Calculated properties

the vanadium silicide V3Si2 (#127) was studied in DFT-HSE06, where its minimum optical phonon frequency ω_min at the Γ point (imaginary modes negative) equals -182.2 cm^-1. Within DFT-r2SCAN, B2PSb (#160) (at 8 gigapascals) is found to have a minimum optical phonon frequency ω_min at the Γ point (imaginary modes negative) of 153.0 cm^-1, an average κL at 300 K of 209.0 W/(m·K), a lattice thermal conductivity κ⊥ (normal to c) at 300 K of 228.9 W/(m·K), a c-axis phonon thermal conductivity κph at T = 300 K of 169.1 W/(m·K) and an average lattice thermal conductivity of the isotopically pure crystal at 300 K of 268.9 W/(m·K). Pd3Zn intermetallic (#139) was studied in PET-OMAD-S (machine-learned potential), where its minimum optical phonon frequency ω_min at the Γ point (imaginary modes negative) equals 127.7 cm^-1. SnCdCu2STe3 (#8) (at 2 gigapascals) was studied in MACE-MPA-0 (machine-learned potential), where its minimum optical phonon frequency ω_min at the Γ point (imaginary modes negative) equals 41.70 cm^-1. AlB2N3 (#44) (uniaxially strained by -0.5% along [010]) was studied in DFT-r2SCAN, where its minimum optical phonon frequency ω_min at the Γ point (imaginary modes negative) equals 366.7 cm^-1, its average κL at 300 K equals 147.4 W/(m·K) and its average lattice thermal conductivity of the isotopically pure crystal at 300 K equals 156.9 W/(m·K). Within DFT-PBEsol, gamma′-AlNi3 (uniaxially strained by +1% along [001]) is found to have a minimum optical phonon frequency ω_min at the Γ point (imaginary modes negative) of 211.4 cm^-1. Within DFT-PBEsol, ZrSi5C6 (#146) is found to have a minimum optical phonon frequency ω_min at the Γ point (imaginary modes negative) of 139.0 cm^-1, an average ε∞ of 9.261, a long-wavelength refractive index n∞ averaged over polarisation directions of 3.043 and a ne − no of 0.057. Within DFT-r2SCAN, Sn2OFBr (#67) (sheared by +5.4% between the [010] and [001] axes) is found to have a minimum optical phonon frequency ω_min at the Γ point (imaginary modes negative) of 48.38 cm^-1, an average ε∞ of 5.502 and a long-wavelength refractive index n∞ averaged over polarisation directions of 2.346. Within PET-OMat-S (machine-learned potential), LaNi3Cu2 intermetallic (#191) is found to have a minimum optical phonon frequency ω_min at the Γ point (imaginary modes negative) of 50.37 cm^-1. the copper lithium iodide Cu4LiI5 (#166) was studied in GFN1-xTB (tight binding), where its minimum optical phonon frequency ω_min at the Γ point (imaginary modes negative) equals 37.68 cm^-1. Within HISS+SOC, RbHgGaF6 (P312) is found to have a minimum optical phonon frequency ω_min at the Γ point (imaginary modes negative) of 46.26 cm^-1. the calcium gold copper phosphide Ca2AuCuP2 (#187) ((10-10)-plane biaxial strain: +0.5%) was studied in DFT-PBEsol, where its minimum optical phonon frequency ω_min at the Γ point (imaginary modes negative) equals 68.90 cm^-1. the zirconium cobalt boride ZrCo3B (#221) was studied in DFT-HSE06, where its minimum optical phonon frequency ω_min at the Γ point (imaginary modes negative) equals 152.6 cm^-1. Within r2SCAN+D3(BJ), pyrophyllite dehydroxylate (Al2Si4O11) ((001)-plane biaxial strain: +2.25%) is found to have a minimum optical phonon frequency ω_min at the Γ point (imaginary modes negative) of 95.42 cm^-1. the manganese rhodium boride Mn2RhB2 (#65) (sheared by +4.5% between the [010] and [001] axes) was studied in SevenNet-0 (machine-learned potential), where its minimum optical phonon frequency ω_min at the Γ point (imaginary modes negative) equals 75.60 cm^-1. Zr2NaPTe2 (#166) (lattice parameters set to NaZr2AsTe2 values) was studied in DFT-r2SCAN, where its minimum optical phonon frequency ω_min at the Γ point (imaginary modes negative) equals 74.14 cm^-1.